{"formula": "ordered Mg0.25Zn0.75O", "sg": "Pmn21", "case": "Tm on the Zn site (Tm_Zn), 4b position, fractional coordinates 0.25, 0.33, 0.5, optimal growth conditions for forming the defect", "xc": "r²SCAN with HSE06 band edges", "energy of formation for net charge +1 with the electron chemical potential at the VBM [eV]": -1.69, "energy of formation for net charge 0 with the electron chemical potential at the VBM [eV]": 1.45}